First-principles data

LuAgHg2 (space group Fm-3m, cubic)
functional: r2SCAN
conventional cell volume (Z = 4): 336.6 Å³

Sc2GaTiO5 (space group P2/c)
functional: r2SCAN+U
unit-cell volume: 925.9 Å³
number of formula units Z: 8

Ru2N (space group Pnnm, orthorhombic)
functional: r2SCAN
volume of the conventional unit cell: 68.97 Å³
number of formula units Z: 2
volume per atom: 11.49 Å³

TlSe-type TlInS2 (space group I4/mcm)
functional: r2SCAN+rVV10
unit cell volume (16 atoms): 404.6 Å³

HfSiO4 (space group F-43m, cubic)
functional: PBE
unit cell volume (24 atoms): 552.7 Å³
volume per atom: 23.03 Å³

CsZr14Ga4Si8Sb2 (space group Immm, orthorhombic)
functional: r2SCAN
conventional cell volume (58 atoms): 1165 Å³

ScInTe3 (space group Cmc2_1, orthorhombic)
functional: rev-vdW-DF2
unit cell volume: 656.1 Å³
number of atoms in the cell: 20

Er2SbSe (space group Pmmn, orthorhombic)
functional: r2SCAN
cell volume V (Z = 2): 207.1 Å³